First-principles data

GGA-PBEsol predicts that GaBPSb in P3m1 (-3% uniaxial strain along [0001]) (remark: doubtful) has a mean strain normal to the load axis of 0.432 %.

GGA-PBEsol predicts that rhombohedral B₂AsSb in #160 (uniaxial strain ∥ [0001]: -1.5%) has a mean strain normal to the load axis of 0.199 %.